Calculated properties

| compound | space group | method | result |
|---|---|---|---|
| Mo6Fe7 | R-3m | DFT (r2SCAN) | volume of the conventional unit cell (hexagonal axes) 518.3 Å³; number of formula units Z 3 |
| In5GaAs3P3 | Pm | DFT (LDA) | volume of the conventional unit cell 302.1 Å³; number of formula units Z 1 |